Simulation summary

Q: What does r2SCAN give for Cu16Ga15RuSe24S8 (P1)?
A: The net magnetization is 0.00 μB/atom.

Q: What does r2SCAN give for interstitial Fe diffusion in α-quartz SiO2 (charge state +2, unpaired electrons: 4) (remark: this method missed its lab check)?
A: The migration barrier along [0 0 1] is 0.09 eV.